Calculated properties

* Co12Mo2WAl (P-6m2): PET-OMat-S (machine-learned potential) conventional cell volume (16 atoms) 182.7 Å³
* CrB-type ZrCu: MACE-MPA-0 (machine-learned potential) conventional cell volume (Z = 4) 142.2 Å³